Computed values

In6Sr2RaO12 (#174); r2SCAN; average QTAIM charge of Ra: 1.59 e; average QTAIM charge of Sr: 1.58 e; average QTAIM charge of In: 1.90 e; average QTAIM charge of O: -1.35 e